First-principles data

formula, theory, result
hexagonal Co(0001)/InN(0001)A interface, r2SCAN+rVV10, shortest nearest-neighbour distance across the interface 1.83 Å; interface dipole potential 0.298 eV
Pnma Ni2Si(001) on C2/c SnNb2O6(100), r2SCAN+rVV10, shortest nearest-neighbour distance across the interface 2.23 Å; interface dipole potential 0.724 eV
NbSi2(0001)/BaTe3(101) interface, r2SCAN+rVV10, shortest nearest-neighbour distance across the interface 2.65 Å; interface dipole potential -0.52 eV
YSe(100)/ZrOS(100) interface, r2SCAN+rVV10, shortest nearest-neighbour distance across the interface 2.24 Å; interface dipole potential -1.22 eV
CuAl2(110)/SrZn2As2(0001) interface, r2SCAN+rVV10, shortest nearest-neighbour distance across the interface 2.46 Å; interface dipole potential 0.07 eV
Ni3S2(10-11)/ZnGa2O4(100) interface, r2SCAN+rVV10, shortest nearest-neighbour distance across the interface 1.92 Å; interface dipole potential -0.41 eV
Fm-3m Au(111) on I4/mmm Ba4As2O(001), r2SCAN+rVV10, shortest nearest-neighbour distance across the interface 2.49 Å; interface dipole potential 2.30 eV
Fm-3m NaCl(100) on Fd-3m CoAl2O4(100), r2SCAN+rVV10, shortest nearest-neighbour distance across the interface 2.13 Å; interface dipole potential -2.22 eV
ZrGe(110)/SiGe(110) interface, r2SCAN+rVV10, shortest nearest-neighbour distance across the interface 2.32 Å; interface dipole potential -0.82 eV
Fm-3m Ag(100) on P42/mnm MgSb2O6(100), r2SCAN+rVV10, shortest nearest-neighbour distance across the interface 2.22 Å; interface dipole potential -2.23 eV
LaMg3(100)/GeAsSe(001) interface, r2SCAN+rVV10, shortest nearest-neighbour distance across the interface 2.63 Å; interface dipole potential -1.89 eV
"MoN(11-20)/ZnGa2O4(111) interface, lattice match 2", r2SCAN+rVV10, shortest nearest-neighbour distance across the interface 1.99 Å; interface dipole potential 1.84 eV
CuGaO2(01-12)/AgLaOS(001) interface, r2SCAN+rVV10, shortest nearest-neighbour distance across the interface 2.36 Å; interface dipole potential 0.255 eV
"AlSb(100)/InGaSb2(001) [zincblende (100)] interface, lattice match 4", r2SCAN+rVV10, smallest atom-to-atom distance between the two slabs 2.68 Å
Pm(0001)/AlF3(0001) interface, r2SCAN+rVV10, shortest nearest-neighbour distance across the interface 2.31 Å; interface dipole potential -2.55 eV
TiSi2(001) [Fddd]/rhombohedral InSe(0001) interface, r2SCAN+rVV10, shortest nearest-neighbour distance across the interface 2.80 Å; interface dipole potential -0.60 eV
cubic C(111)/MgO(100) interface, r2SCAN+rVV10, shortest nearest-neighbour distance across the interface 1.48 Å
Co2Si(100)/BiO2(111) interface, r2SCAN+rVV10, shortest nearest-neighbour distance across the interface 1.64 Å; interface dipole potential -1.56 eV
Pb(110)/Ca3VN3(100) interface, r2SCAN+rVV10, shortest nearest-neighbour distance across the interface 2.51 Å; interface dipole potential 1.85 eV
TaAs2(100)/SnSe2(0001) interface, r2SCAN+rVV10, shortest nearest-neighbour distance across the interface 2.50 Å; interface dipole potential -0.33 eV
"P63/mmc TaS2(0001) on Cmcm ZrSi2(010), fit 4", r2SCAN+rVV10, shortest nearest-neighbour distance across the interface 2.52 Å
Cu(111)/CuBS2(103) interface, r2SCAN+rVV10, shortest nearest-neighbour distance across the interface 2.28 Å; interface dipole potential 0.485 eV
ScAl3(100)/ZrSe3(001) interface, r2SCAN+rVV10, shortest nearest-neighbour distance across the interface 2.63 Å; interface dipole potential -1.04 eV
Ti(0001)/InP(110) interface, r2SCAN+rVV10, shortest nearest-neighbour distance across the interface 2.36 Å; interface dipole potential 0.237 eV